First-principles data

1. NiIrF₆ (space group R-3, #148), at 600 K: r²SCAN+U cutoff frequency for 50% of the phonon heat transport in 100 nm grains 68 1/cm, cutoff frequency for 90% of the phonon heat transport in 100 nm grains 197 1/cm